Calculated properties

compound; symmetry; case; theory; result
BMg3N3; P4/mmm; (001)-plane biaxial strain: -1%; PBEsol; "lowest optical phonon at the zone centre (negative if imaginary) 144.7 cm⁻¹; mean lattice thermal conductivity at 300 K 18.87 W/(m K); lattice thermal conductivity across the c axis at 300 K 22.09 W/(m K); mean lattice thermal conductivity at 300 K with a single isotope of each element 19.50 W/(m K)"
AlPd2Sn4; R-3m; -; r²SCAN; "states at the Fermi level per eV per atom of its element (Pd 4d) 0.18; states at the Fermi level per eV per atom of its element (Al 3p) 0.19; states at the Fermi level per eV per atom of its element (Sn 5s) 0.10; states at the Fermi level per eV per atom of its element (Sn 5p) 0.34"